Crystal & Space group & Case & Method & Wavenumber below which modes carry 50% of the heat in a polycrystal with 100 nm grains [1/cm] & Wavenumber below which modes carry 90% of the heat in a polycrystal with 100 nm grains [1/cm] \\
\hline
N$_{2}$S$_{2}$SeY$_{4}$ & C2/m, No. 12 & T = 600 K & DFT (r2SCAN) & 76 & 259 \\
PbFCl-type gadolinium oxychloride & - & T = 300 K & DFT (r2SCAN) & 101 & 415 \\
O$_{11}$Pr$_{2}$Te$_{4}$ & C2/c, No. 15 & T = 600 K & DFT (r2SCAN) & 43 & 221 \\
ordered CdTe$_{0.5}$Se$_{0.25}$S$_{0.25}$ & I$\bar{4}$2m, No. 121 & T = 300 K & r2SCAN+rVV10 & 32 & 87 \\